Computed values

Crystal; Space group; Functional; Result
rhombohedral HfZrWMo3; R3m; GGA-PBEsol; cell volume V (hexagonal axes, 18 atoms) 319.6 Å³
tetragonal TaW; I41/amd; MACE-MPA-0 (machine-learned potential); "unit-cell volume (Z = 8) 271.9 Å³; volume per atom 17.00 Å³"
B2 YCu; -; GGA-PBE; unit cell volume (2 atoms) 42.21 Å³
orthorhombic CdHg2Se2Te; Imm2; PET-OMat-S (machine-learned potential); unit-cell volume (12 atoms) 390.7 Å³
trigonal B6P3AsSb2; P3m1; GGA-PBEsol; "unit cell volume 167.7 Å³; number of atoms in the cell 12; volume per atom 13.98 Å³"
trigonal Cd3SeTe2; P3m1; Stillinger-Weber (force field); "unit cell volume 381.5 Å³; number of atoms in the cell 12; volume per atom 31.79 Å³"
tetragonal ZrAl2Si; I-4m2; r²SCAN; conventional cell volume (Z = 2) 131.4 Å³
monoclinic Co3Se2S2; C2/m; r²SCAN; "volume of the unit cell 222.6 Å³; number of atoms in the cell 14"